Computed values

Crystal  Space group  System  Method  Binding energy shift [eV]  Initial state part of the shift [eV]  Screening part of the shift [eV]
BaZnBO3F  P-6  inner-shell 1s electrons of F atoms, reference: LiF, in space group 225  r2SCAN  1.14  2.52  -1.38
KHoBeF6  P21/m  Ho 3d core level, reference: holmium, in space group 194  r2SCAN  -0.73  -4.83  4.10